Calculated properties

Compound; Symmetry; Functional; Remark; Mixing enthalpy with respect to P21/m SnMoSe4 and P21/m SnMoS4 [meV atom⁻¹]
MoS3SeSn; Pm; r²SCAN+rVV10; doubtful: it includes the strain energy of another functional's geometry; -3.894